Simulation summary

Within r²SCAN, A15 V3Ni is found to have a plasma frequency of 2.52 eV, a rms Fermi velocity of 1.81 ×10⁵ m/s and a resistivity times mean free path of 17.0 ×10⁻¹⁶ Ω m².
Y2NiP in Amm2 was studied in r²SCAN, where its plasma frequency equals 2.82 eV, its rms Fermi velocity equals 3.16 ×10⁵ m/s, its resistivity times mean free path equals 21.4 ×10⁻¹⁶ Ω m², its lowest plasma frequency equals 1.93 eV, its highest plasma frequency equals 3.79 eV and its resistivity times mean free path along best axis equals 13.1 ×10⁻¹⁶ Ω m².
Within r²SCAN, Ga2 Mg1 Pd5 in I4/mmm is found to have a plasma frequency of 2.97 eV, a rms Fermi velocity of 5.13 ×10⁵ m/s, a resistivity times mean free path of 30.4 ×10⁻¹⁶ Ω m², a lowest plasma frequency of 2.61 eV, a highest plasma frequency of 3.58 eV and a resistivity times mean free path along best axis of 22.5 ×10⁻¹⁶ Ω m².
Sc2Pt2InGa3 in Cm was studied in r²SCAN, where its plasma frequency equals 4.08 eV, its rms Fermi velocity equals 5.62 ×10⁵ m/s, its resistivity times mean free path equals 17.7 ×10⁻¹⁶ Ω m², its lowest plasma frequency equals 3.37 eV, its highest plasma frequency equals 4.79 eV and its resistivity times mean free path along best axis equals 13.1 ×10⁻¹⁶ Ω m².
Within r²SCAN, CaNiGa3Ge in I4mm is found to have a plasma frequency of 4.34 eV, a rms Fermi velocity of 6.50 ×10⁵ m/s, a resistivity times mean free path of 18.0 ×10⁻¹⁶ Ω m², a lowest plasma frequency of 3.17 eV, a highest plasma frequency of 4.82 eV and a resistivity times mean free path along best axis of 14.8 ×10⁻¹⁶ Ω m².
Within r²SCAN, Al3 Ni2 Pt1 in P4/mmm is found to have a plasma frequency of 6.63 eV, a rms Fermi velocity of 7.60 ×10⁵ m/s, a resistivity times mean free path of 8.72 ×10⁻¹⁶ Ω m², a lowest plasma frequency of 6.12 eV, a highest plasma frequency of 6.87 eV and a resistivity times mean free path along best axis of 8.04 ×10⁻¹⁶ Ω m².
SrMg4Ni in Pmma was studied in r²SCAN, where its plasma frequency equals 4.33 eV, its rms Fermi velocity equals 5.39 ×10⁵ m/s, its resistivity times mean free path equals 15.2 ×10⁻¹⁶ Ω m², its lowest plasma frequency equals 3.53 eV, its highest plasma frequency equals 4.77 eV and its resistivity times mean free path along best axis equals 13.0 ×10⁻¹⁶ Ω m².
Within r²SCAN, Al1 Ni1 in C2/m is found to have a plasma frequency of 4.88 eV, a rms Fermi velocity of 5.46 ×10⁵ m/s, a resistivity times mean free path of 12.1 ×10⁻¹⁶ Ω m², a lowest plasma frequency of 3.76 eV, a highest plasma frequency of 5.54 eV and a resistivity times mean free path along best axis of 9.65 ×10⁻¹⁶ Ω m².
Bi1 N1 Nd2 in P4/nmm was studied in r²SCAN+rVV10, where its plasma frequency equals 1.35 eV, its rms Fermi velocity equals 3.83 ×10⁵ m/s, its resistivity times mean free path equals 108 ×10⁻¹⁶ Ω m², its lowest plasma frequency equals 1.31 eV, its highest plasma frequency equals 1.43 eV and its resistivity times mean free path along best axis equals 97.2 ×10⁻¹⁶ Ω m².
Within r²SCAN, Co1 Cu2 Sc4 Zn1 in R-3m is found to have a plasma frequency of 3.99 eV, a rms Fermi velocity of 4.05 ×10⁵ m/s, a resistivity times mean free path of 13.8 ×10⁻¹⁶ Ω m², a lowest plasma frequency of 3.88 eV, a highest plasma frequency of 4.05 eV and a resistivity times mean free path along best axis of 13.4 ×10⁻¹⁶ Ω m².
Within r²SCAN, Cr1 W5 in Cmmm is found to have a plasma frequency of 5.77 eV, a rms Fermi velocity of 6.64 ×10⁵ m/s, a resistivity times mean free path of 10.4 ×10⁻¹⁶ Ω m², a lowest plasma frequency of 5.68 eV, a highest plasma frequency of 5.86 eV and a resistivity times mean free path along best axis of 9.89 ×10⁻¹⁶ Ω m².
Within r²SCAN, La7RuPt4 in Cm is found to have a plasma frequency of 2.35 eV, a rms Fermi velocity of 2.95 ×10⁵ m/s, a resistivity times mean free path of 28.0 ×10⁻¹⁶ Ω m², a lowest plasma frequency of 2.16 eV, a highest plasma frequency of 2.61 eV and a resistivity times mean free path along best axis of 23.2 ×10⁻¹⁶ Ω m².
Within r²SCAN, Co2NiZnN in P4/mmm is found to have a plasma frequency of 2.96 eV, a rms Fermi velocity of 3.00 ×10⁵ m/s, a resistivity times mean free path of 19.8 ×10⁻¹⁶ Ω m², a lowest plasma frequency of 2.92 eV, a highest plasma frequency of 2.98 eV and a resistivity times mean free path along best axis of 19.6 ×10⁻¹⁶ Ω m².
Within r²SCAN, As2 Au1 in Pnnm is found to have a plasma frequency of 5.38 eV, a rms Fermi velocity of 7.45 ×10⁵ m/s, a resistivity times mean free path of 13.4 ×10⁻¹⁶ Ω m², a lowest plasma frequency of 4.94 eV, a highest plasma frequency of 5.78 eV and a resistivity times mean free path along best axis of 11.7 ×10⁻¹⁶ Ω m².
Np2 Rb3 Se6 Zr1 in C2/m was studied in r²SCAN+rVV10, where its plasma frequency equals 0.94 eV, its rms Fermi velocity equals 1.93 ×10⁵ m/s, its resistivity times mean free path equals 135 ×10⁻¹⁶ Ω m², its lowest plasma frequency equals 0.62 eV, its highest plasma frequency equals 1.31 eV and its resistivity times mean free path along best axis equals 84.7 ×10⁻¹⁶ Ω m².
Within r²SCAN, Au4 Ca1 Ga2 Sn1 in R-3m is found to have a plasma frequency of 5.70 eV, a rms Fermi velocity of 9.71 ×10⁵ m/s, a resistivity times mean free path of 15.4 ×10⁻¹⁶ Ω m², a lowest plasma frequency of 2.61 eV, a highest plasma frequency of 6.73 eV and a resistivity times mean free path along best axis of 11.3 ×10⁻¹⁶ Ω m².
Within r²SCAN, B6 Ir11 Zn6 in Pmmm is found to have a plasma frequency of 3.00 eV, a rms Fermi velocity of 4.82 ×10⁵ m/s, a resistivity times mean free path of 28.8 ×10⁻¹⁶ Ω m², a lowest plasma frequency of 2.52 eV, a highest plasma frequency of 3.78 eV and a resistivity times mean free path along best axis of 19.8 ×10⁻¹⁶ Ω m².
Fe1 Mn5 V6 in Immm was studied in r²SCAN, where its plasma frequency equals 4.10 eV, its rms Fermi velocity equals 3.59 ×10⁵ m/s, its resistivity times mean free path equals 12.0 ×10⁻¹⁶ Ω m², its lowest plasma frequency equals 4.02 eV, its highest plasma frequency equals 4.19 eV and its resistivity times mean free path along best axis equals 11.3 ×10⁻¹⁶ Ω m².
Within r²SCAN, Ga2 Ho1 Pd1 in Cmcm is found to have a plasma frequency of 4.52 eV, a rms Fermi velocity of 6.24 ×10⁵ m/s, a resistivity times mean free path of 15.7 ×10⁻¹⁶ Ω m², a lowest plasma frequency of 4.43 eV, a highest plasma frequency of 4.66 eV and a resistivity times mean free path along best axis of 13.9 ×10⁻¹⁶ Ω m².
Within r²SCAN, In4 Mg1 Sc3 in I4/mmm is found to have a plasma frequency of 4.03 eV, a rms Fermi velocity of 5.32 ×10⁵ m/s, a resistivity times mean free path of 17.8 ×10⁻¹⁶ Ω m², a lowest plasma frequency of 3.61 eV, a highest plasma frequency of 4.22 eV and a resistivity times mean free path along best axis of 16.0 ×10⁻¹⁶ Ω m².
Within r²SCAN, In1 Nb12 Sn3 in Pmmm is found to have a plasma frequency of 3.20 eV, a rms Fermi velocity of 2.24 ×10⁵ m/s, a resistivity times mean free path of 11.9 ×10⁻¹⁶ Ω m², a lowest plasma frequency of 3.16 eV, a highest plasma frequency of 3.27 eV and a resistivity times mean free path along best axis of 11.7 ×10⁻¹⁶ Ω m².
Within r²SCAN, B2 Pu1 Tc1 in Pnma is found to have a plasma frequency of 1.62 eV, a rms Fermi velocity of 1.81 ×10⁵ m/s, a resistivity times mean free path of 36.3 ×10⁻¹⁶ Ω m², a lowest plasma frequency of 1.10 eV, a highest plasma frequency of 1.83 eV and a resistivity times mean free path along best axis of 29.3 ×10⁻¹⁶ Ω m².
Within r²SCAN, Co5 Ga4 Nb1 in P4/mmm is found to have a plasma frequency of 3.09 eV, a rms Fermi velocity of 3.79 ×10⁵ m/s, a resistivity times mean free path of 21.1 ×10⁻¹⁶ Ω m², a lowest plasma frequency of 2.45 eV, a highest plasma frequency of 3.36 eV and a resistivity times mean free path along best axis of 17.5 ×10⁻¹⁶ Ω m².
AlB2-type HoB2 was studied in r²SCAN, where its plasma frequency equals 5.42 eV, its rms Fermi velocity equals 6.88 ×10⁵ m/s, its resistivity times mean free path equals 11.7 ×10⁻¹⁶ Ω m², its lowest plasma frequency equals 5.05 eV, its highest plasma frequency equals 5.60 eV and its resistivity times mean free path along best axis equals 10.7 ×10⁻¹⁶ Ω m².
In14 Sb1 Sn1 in Amm2 was studied in r²SCAN, where its plasma frequency equals 6.43 eV, its rms Fermi velocity equals 9.57 ×10⁵ m/s, its resistivity times mean free path equals 12.4 ×10⁻¹⁶ Ω m², its lowest plasma frequency equals 5.35 eV, its highest plasma frequency equals 7.26 eV and its resistivity times mean free path along best axis equals 9.82 ×10⁻¹⁶ Ω m².
Within r²SCAN, Ti1 V2 W1 in Fm-3m is found to have a plasma frequency of 5.63 eV, a rms Fermi velocity of 4.49 ×10⁵ m/s, a resistivity times mean free path of 7.86 ×10⁻¹⁶ Ω m² and a spin polarisation of current of 14 %.
Mg4 Pd4 Sr3 in Immm was studied in r²SCAN, where its plasma frequency equals 3.89 eV, its rms Fermi velocity equals 5.93 ×10⁵ m/s, its resistivity times mean free path equals 20.2 ×10⁻¹⁶ Ω m², its lowest plasma frequency equals 3.11 eV, its highest plasma frequency equals 4.55 eV and its resistivity times mean free path along best axis equals 14.9 ×10⁻¹⁶ Ω m².
Within r²SCAN, Au2 Rb5 Te1 in I4/mcm is found to have a plasma frequency of 1.41 eV, a rms Fermi velocity of 2.38 ×10⁵ m/s, a resistivity times mean free path of 66.5 ×10⁻¹⁶ Ω m², a lowest plasma frequency of 1.23 eV, a highest plasma frequency of 1.50 eV and a resistivity times mean free path along best axis of 54.4 ×10⁻¹⁶ Ω m².
Within r²SCAN, Hf1 Nb1 Ni14 in P4/mmm is found to have a plasma frequency of 2.59 eV, a rms Fermi velocity of 2.09 ×10⁵ m/s, a resistivity times mean free path of 21.1 ×10⁻¹⁶ Ω m², a lowest plasma frequency of 1.99 eV, a highest plasma frequency of 2.84 eV and a resistivity times mean free path along best axis of 18.9 ×10⁻¹⁶ Ω m².
Within r²SCAN, Li6 Mg1 Pb2 in P-3m1 is found to have a plasma frequency of 3.13 eV, a rms Fermi velocity of 6.32 ×10⁵ m/s, a resistivity times mean free path of 32.7 ×10⁻¹⁶ Ω m², a lowest plasma frequency of 2.63 eV, a highest plasma frequency of 3.35 eV and a resistivity times mean free path along best axis of 28.8 ×10⁻¹⁶ Ω m².
Within r²SCAN, Ni6Zn5Sn in Cmmm is found to have a plasma frequency of 5.52 eV, a rms Fermi velocity of 6.13 ×10⁵ m/s, a resistivity times mean free path of 11.2 ×10⁻¹⁶ Ω m², a lowest plasma frequency of 4.66 eV, a highest plasma frequency of 6.67 eV and a resistivity times mean free path along best axis of 8.20 ×10⁻¹⁶ Ω m².
Ga2 La3 Zn9 in Immm was studied in r²SCAN, where its plasma frequency equals 3.39 eV, its rms Fermi velocity equals 3.94 ×10⁵ m/s, its resistivity times mean free path equals 18.5 ×10⁻¹⁶ Ω m², its lowest plasma frequency equals 2.81 eV, its highest plasma frequency equals 3.80 eV and its resistivity times mean free path along best axis equals 14.7 ×10⁻¹⁶ Ω m².